[r2SCAN+D3(BJ)] BaSr2O3 [Cmcm]: calculated energy gap = 3.19 eV
[r2SCAN+rVV10] CsGdSiS4 [P2_12_12_1]: highest lattice vibrational frequency = 584 cm^-1, highest Γ-point LO phonon wavenumber = 583 cm^-1, average phonon frequency = 218 cm^-1, Debye temperature from the mean phonon frequency = 419 K, largest gap in the vibrational density of states (VDOS) = 97 cm^-1, energy of zero-point lattice vibrations = 40.6 meV per atom
[r2SCAN+rVV10] CaY2ScBi4 [P2/m]: total DOS at the Fermi energy calculated with SOC = 0.27 per eV per atom
[DFT-r2SCAN] Zr2Sb [I4/mmm]: magnetic moment per atom = 0.00 μ_B/atom
[DFT-r2SCAN] Co8RuS8 [Fm-3m]: rms atomic displacement of cobalt per Cartesian direction at 0 K = 0.038 Å, rms atomic displacement of ruthenium per Cartesian direction at 0 K = 0.032 Å, rms atomic displacement of sulfur per Cartesian direction at 0 K = 0.043 Å
[r2SCAN+U] Sr10Fe10O27 [Pmm2]: Sr 4d projected DOS at the Fermi level (states/eV per Sr atom) = 0.002, Fe 3d projected DOS at the Fermi level (states/eV per Fe atom) = 0.11, O 2p projected DOS at the Fermi level (states/eV per O atom) = 0.10
[DFT-PBEsol] Hf2AlN3 [Immm] (remark: without LO-TO splitting): top zone-centre optical mode = 656 cm^-1
[DFT-r2SCAN] Sc2PtSi3 [Fmmm]: (ρλ)_max (worst transport axis) = 25.6 ×10⁻¹⁶ Ω m²
[DFT-r2SCAN] Ba12MgIn7 [R-3]: mean Bader atomic volume of barium = 45.6 Å³, mean Bader atomic volume of magnesium = 12.2 Å³, mean Bader atomic volume of indium = 57.5 Å³
[r2SCAN with HSE06 band edges] CaY2S4 [Pnma], Y on Ca's site, in the growth that favours it most (remark: further charges may be stable): formation energy at the VBM for charge state +1 = -2.46 eV, formation energy at the VBM for charge state 0 = -0.02 eV
[r2SCAN with spin–orbit coupling] La5GaSe8 [I-4], electrons: thermopower S with 1e+18 carriers/cm³ at 900 K = -664 μV K⁻¹, thermopower S with 1e+19 carriers/cm³ at 900 K = -470 μV K⁻¹, thermopower S with 1e+20 carriers/cm³ at 900 K = -283 μV K⁻¹, thermopower S with 1e+21 carriers/cm³ at 900 K = -148 μV K⁻¹
[DFT-r2SCAN] Ca3UO6 [R-3]: density ρ = 4.95 g/cc, decomposition energy (negative if stable) = -44 meV per atom, cohesive energy = 6.30 eV/atom